Calculated properties

We ran r²SCAN on ordered Cs2K0.5Li0.5GaF6 (R-3m, #166) and found that its me* (DOS) is 0.49 m_0, its Nc at 300 K is 8.7e+18 cm⁻³, its gap to the next-higher conduction band is 1.32 eV, its hole DOS mass mdh is 20 m_0, its NV (300 K) is 2.3e+21 cm⁻³ and its splitting of the top two valence bands is 0.04 eV.

We ran r²SCAN with HSE06 band edges on IrSi/Si(111), with Sb segregated at the interface (remark: this method failed its lab check) and found that its Ec − EF at the interface is 0.12 eV and its EF − Ev at the interface is 1.00 eV.

We ran r²SCAN on AgNSc3 (Pm-3m, #221) and found that its m(Sc) is 0.14 Bohr magnetons, its m(Ag) is 0.08 Bohr magnetons and its m(N) is -0.04 Bohr magnetons.

When Ca3GeO9Si2 (P-1, #2) is calculated with r²SCAN, the Froehlich coupling parameter of the electron polaron is 2.37, the stabilisation energy of the electron polaron is 161 meV, the polaron mass for electrons is 0.82 m_0, the Fröhlich coupling constant α for holes is 8.29 and the ⟨ħω_LO⟩ is 66 meV.

We ran r²SCAN+rVV10 on BaGa2Mg (I41/amd, #141) and found that its heat of formation is -0.2 eV per atom.

We ran r²SCAN on Ge2HoIr (Immm, #71) and found that its Ho 5d PDOS per atom integrated over occupied states is 2.1, its barycentre of the filled part of the Ho 5d band referenced to the Fermi energy is -2.99 eV, its Ir 5d PDOS per atom integrated over occupied states is 8.1, its barycentre of the filled part of the Ir 5d band referenced to the Fermi energy is -3.22 eV, its Ge 4s PDOS per atom integrated over occupied states is 1.4 and its barycentre of the filled part of the Ge 4s band referenced to the Fermi energy is -9.12 eV.

When BiSc4N3 (P63/mmc) is calculated with r²SCAN, the density of states at the Fermi energy is 0.32 per eV per atom.

We ran r²SCAN+rVV10 on Ag2CdCl9Rb3 (P-3m1, #164) and found that its CIELAB lightness L* is 21, its CIELAB a* (+ red, − green) is 13, its CIE 1976 b* coordinate is 14 and its C* is 20.